Calculated properties

Calculations on tetragonal UCe2Se4 [I-42d, #122] with r2SCAN+rVV10 yield a magnitude of the spin contribution to the cerium magnetic moment in the presence of SOC of 1.19 μ_B, a magnitude of the spin contribution to the uranium magnetic moment in the presence of SOC of 2.63 μ_B and a net spin magnetisation including spin-orbit coupling of 5.84 μB per formula unit.
With HSE06, as a correction to r2SCAN+rVV10, we obtain for the (001) surface of Li2CaSiO4 [I-42m] a surface ionisation energy calculated with HSE06 of 5.90 eV and a surface hybrid-functional (HSE06) electron affinity at the most stable facet of -1.39 eV.
With PET-MAD-S 1.6 (machine-learned potential), we obtain for rhombohedral Sn2AgSb [R-3m, #166] (P2/m chemical order, 50% hetero-pairs) an energy difference ΔE with respect to the R-3m ordered configuration of -0.374 meV atom⁻¹.
With r2SCAN+rVV10, we obtain for a TiSe2(0001) (P-3m1)/YP(100) (Fm-3m) junction a work of separation of 0.58 J/m^2, a d_min (film–substrate) of 3.08 Å and a work function of TiSe2 minus that of YP of 1.46 eV.